According to r2SCAN+rVV10, ScAs₃Se₆ [#166] has a net magnetic moment of 0.00 μB per formula unit.